Computed values

LDA+U run on NpO in Fm-3m, no. 225 finished: maximum spin magnetic moment on a single atom = 3.080 Bohr magnetons
r²SCAN run on As2EuRu2 in I4/mmm, no. 139 finished: PDOS(EF) of europium 5d orbitals per eV per atom of Eu = 0.30, PDOS(EF) of europium 4f orbitals per eV per atom of Eu = 0.50, PDOS(EF) of ruthenium 4d orbitals per eV per atom of Ru = 0.43, PDOS(EF) of arsenic 4s orbitals per eV per atom of As = 0.038, PDOS(EF) of arsenic 4p orbitals per eV per atom of As = 0.18